Simulation summary

Experiment gives Ga2O3 (R-3c) a band gap of 5.1 eV (α, corundum).
Q: What does HSE06@PBE give for corundum-type Ga2O3?
A: The calculated VBM–CBM gap is 4.41 eV.

Task: estimate the PBEsol result for α-Ta2C (-2.4% biaxial strain in the (0001) plane).
Answer: density of electronic states g(E) within roughly 0.2 eV on either side of the Fermi level 0.222 states/eV per atom, intraband plasma frequency ωp (isotropic average) 3.695 eV, ab-plane unscreened plasma frequency 3.667 eV, Drude ħω_p (c-axis component) 3.751 eV, bulk resistivity × MFP, directional mean 22.21 10⁻¹⁶ Ω m² and basal-plane ρλ 22.28 10⁻¹⁶ Ω m²

Task: estimate the r2SCAN+rVV10 result for orthorhombic InCaN in Cmcm.
Answer: ρ 5.30 g/cm3, decomposition energy ΔEd (compound minus competing phases) -62 meV per atom, atomization energy per atom 4.02 eV per atom and total density of states (TDOS) at EF 0.04 per eV per atom

Task: estimate the PBEsol result for trigonal TiAgIrRu in P3m1.
Answer: frequency of the lowest Γ-point optical mode (negative values denote imaginary frequencies) -60.61 cm-1